Calculated properties

AlY₂LiO (P4/mmm) / r2SCAN / unscreened plasma energy of the conduction electrons: 1.89 eV / smallest principal value of unscreened ħω_p: 1.60 eV / ħω of the lowest plasmon: 11.19 eV / absorptance averaged over the solar spectrum in the opaque limit: 53 % / light transmittance τv of a 10 nm layer: 35 % / hyperbolic bandwidth: 0.00 eV
Ga₃TiZr₄ (Pmm2) / r2SCAN / unscreened plasma energy of the conduction electrons: 2.95 eV / smallest principal value of unscreened ħω_p: 1.73 eV / ħω of the lowest plasmon: 16.12 eV / absorptance averaged over the solar spectrum in the opaque limit: 45 % / light transmittance τv of a 10 nm layer: 25 % / hyperbolic bandwidth: 0.00 eV
In₇Mg₂Sr₃ (R-3m) / r2SCAN / unscreened plasma energy of the conduction electrons: 4.98 eV / smallest principal value of unscreened ħω_p: 4.03 eV / ħω of the lowest plasmon: 10.95 eV / plasmonic quality factor −ε1/ε2 at 633 nm: 0.57 / absorptance averaged over the solar spectrum in the opaque limit: 29 % / light transmittance τv of a 10 nm layer: 22 %
LaPd2Al (Pnma) / r2SCAN / unscreened plasma energy of the conduction electrons: 2.72 eV / smallest principal value of unscreened ħω_p: 2.58 eV / ħω of the lowest plasmon: 11.71 eV / plasmonic quality factor −ε1/ε2 at 633 nm: 0.19 / absorptance averaged over the solar spectrum in the opaque limit: 42 % / light transmittance τv of a 10 nm layer: 27 %
AgPd₅Y₂ (I4/mmm) / r2SCAN / unscreened plasma energy of the conduction electrons: 4.22 eV / smallest principal value of unscreened ħω_p: 4.14 eV / ħω of the lowest plasmon: 0.85 eV / width of the transparency window above the plasmon: 0.00 eV / absorptance averaged over the solar spectrum in the opaque limit: 48 % / light transmittance τv of a 10 nm layer: 15 %
CaMg2Pd2 (I4/mmm) / r2SCAN / unscreened plasma energy of the conduction electrons: 5.69 eV / smallest principal value of unscreened ħω_p: 5.28 eV / ħω of the lowest plasmon: 7.94 eV / plasmonic quality factor −ε1/ε2 at 633 nm: 1.3 / absorptance averaged over the solar spectrum in the opaque limit: 29 % / light transmittance τv of a 10 nm layer: 40 %
Al₇Sr (Fm-3m) / r2SCAN / unscreened plasma energy of the conduction electrons: 7.14 eV / ħω of the lowest plasmon: 14.24 eV / plasmonic quality factor −ε1/ε2 at 633 nm: 1.0 / absorptance averaged over the solar spectrum in the opaque limit: 19 % / light transmittance τv of a 10 nm layer: 10 % / average interband contribution to Im(ε) in the 800–2500 nm range: 62
CaPtAg (Imma) / r2SCAN / unscreened plasma energy of the conduction electrons: 4.35 eV / smallest principal value of unscreened ħω_p: 4.24 eV / ħω of the lowest plasmon: 9.04 eV / plasmonic quality factor −ε1/ε2 at 633 nm: 0.52 / absorptance averaged over the solar spectrum in the opaque limit: 39 % / light transmittance τv of a 10 nm layer: 35 %
Ru₃CrV₂ (Cmmm) / r2SCAN / unscreened plasma energy of the conduction electrons: 4.56 eV / smallest principal value of unscreened ħω_p: 4.04 eV / ħω of the lowest plasmon: 10.70 eV / absorptance averaged over the solar spectrum in the opaque limit: 36 % / light transmittance τv of a 10 nm layer: 10 % / hyperbolic bandwidth: 0.00 eV
Y2Ag7Al3 (P2/m) / r2SCAN / unscreened plasma energy of the conduction electrons: 4.63 eV / smallest principal value of unscreened ħω_p: 4.12 eV / ħω of the lowest plasmon: 9.57 eV / plasmonic quality factor −ε1/ε2 at 633 nm: 0.67 / absorptance averaged over the solar spectrum in the opaque limit: 35 % / light transmittance τv of a 10 nm layer: 41 %
La4Pd3Sb8 (P-4m2) / r2SCAN+rVV10 / unscreened plasma energy of the conduction electrons: 3.42 eV / smallest principal value of unscreened ħω_p: 1.07 eV / ħω of the lowest plasmon: 13.82 eV / plasmonic quality factor −ε1/ε2 at 633 nm: 0.20 / absorptance averaged over the solar spectrum in the opaque limit: 43 % / light transmittance τv of a 10 nm layer: 42 %
Y4Pt3Zn (Imm2) / r2SCAN / unscreened plasma energy of the conduction electrons: 3.02 eV / smallest principal value of unscreened ħω_p: 2.07 eV / ħω of the lowest plasmon: 13.07 eV / plasmonic quality factor −ε1/ε2 at 633 nm: 0.67 / absorptance averaged over the solar spectrum in the opaque limit: 39 % / light transmittance τv of a 10 nm layer: 41 %
GaHf₅ (Cmmm) / r2SCAN / unscreened plasma energy of the conduction electrons: 3.22 eV / smallest principal value of unscreened ħω_p: 3.05 eV / ħω of the lowest plasmon: 16.84 eV / plasmonic quality factor −ε1/ε2 at 633 nm: 0.26 / absorptance averaged over the solar spectrum in the opaque limit: 40 % / light transmittance τv of a 10 nm layer: 25 %
Al₆Rh₅ (Immm) / r2SCAN / unscreened plasma energy of the conduction electrons: 4.40 eV / smallest principal value of unscreened ħω_p: 3.32 eV / ħω of the lowest plasmon: 20.00 eV / plasmonic quality factor −ε1/ε2 at 633 nm: 0.21 / absorptance averaged over the solar spectrum in the opaque limit: 43 % / light transmittance τv of a 10 nm layer: 31 %
Ti3WMo2B4 (Amm2) / r2SCAN / unscreened plasma energy of the conduction electrons: 3.91 eV / smallest principal value of unscreened ħω_p: 3.04 eV / ħω of the lowest plasmon: 22.87 eV / absorptance averaged over the solar spectrum in the opaque limit: 44 % / light transmittance τv of a 10 nm layer: 18 % / hyperbolic bandwidth: 0.00 eV
Cu₆Mg₆Y (Immm) / r2SCAN / unscreened plasma energy of the conduction electrons: 4.71 eV / smallest principal value of unscreened ħω_p: 4.27 eV / ħω of the lowest plasmon: 11.90 eV / plasmonic quality factor −ε1/ε2 at 633 nm: 1.7 / absorptance averaged over the solar spectrum in the opaque limit: 23 % / light transmittance τv of a 10 nm layer: 41 %
Sn₂Rh₂Ba (I4/mmm) / r2SCAN / unscreened plasma energy of the conduction electrons: 3.46 eV / smallest principal value of unscreened ħω_p: 3.01 eV / ħω of the lowest plasmon: 11.52 eV / absorptance averaged over the solar spectrum in the opaque limit: 47 % / light transmittance τv of a 10 nm layer: 28 % / hyperbolic bandwidth: 0.00 eV
ScCo2IrB (P4/mmm) / r2SCAN / unscreened plasma energy of the conduction electrons: 2.96 eV / smallest principal value of unscreened ħω_p: 2.50 eV / ħω of the lowest plasmon: 15.28 eV / absorptance averaged over the solar spectrum in the opaque limit: 49 % / light transmittance τv of a 10 nm layer: 22 % / hyperbolic bandwidth: 0.00 eV
Ag₂Pd₇Y₃ (R-3m) / r2SCAN / unscreened plasma energy of the conduction electrons: 3.06 eV / smallest principal value of unscreened ħω_p: 2.91 eV / ħω of the lowest plasmon: 8.44 eV / plasmonic quality factor −ε1/ε2 at 633 nm: 0.23 / absorptance averaged over the solar spectrum in the opaque limit: 38 % / light transmittance τv of a 10 nm layer: 23 %
InNi₇P₂ (I4/mmm) / r2SCAN / unscreened plasma energy of the conduction electrons: 4.07 eV / smallest principal value of unscreened ħω_p: 3.96 eV / ħω of the lowest plasmon: 18.60 eV / plasmonic quality factor −ε1/ε2 at 633 nm: 0.34 / absorptance averaged over the solar spectrum in the opaque limit: 38 % / light transmittance τv of a 10 nm layer: 27 %
ScSn3 (Cmcm) / r2SCAN / unscreened plasma energy of the conduction electrons: 4.70 eV / smallest principal value of unscreened ħω_p: 3.47 eV / ħω of the lowest plasmon: 14.22 eV / plasmonic quality factor −ε1/ε2 at 633 nm: 0.41 / absorptance averaged over the solar spectrum in the opaque limit: 31 % / light transmittance τv of a 10 nm layer: 17 %
ZrHfP₂S₂ (Imm2) / r2SCAN / unscreened plasma energy of the conduction electrons: 1.81 eV / smallest principal value of unscreened ħω_p: 0.81 eV / ħω of the lowest plasmon: 20.45 eV / absorptance averaged over the solar spectrum in the opaque limit: 62 % / light transmittance τv of a 10 nm layer: 43 % / hyperbolic bandwidth: 0.30 eV
La4Ni13C4 (Cmmm) / r2SCAN / unscreened plasma energy of the conduction electrons: 1.98 eV / smallest principal value of unscreened ħω_p: 1.88 eV / ħω of the lowest plasmon: 12.14 eV / absorptance averaged over the solar spectrum in the opaque limit: 47 % / light transmittance τv of a 10 nm layer: 26 % / hyperbolic bandwidth: 0.00 eV
Zn₃ScY₂ (P-3m1) / r2SCAN / unscreened plasma energy of the conduction electrons: 4.07 eV / ħω of the lowest plasmon: 13.07 eV / absorptance averaged over the solar spectrum in the opaque limit: 49 % / light transmittance τv of a 10 nm layer: 27 % / hyperbolic bandwidth: 0.00 eV / average interband contribution to Im(ε) in the 800–2500 nm range: 13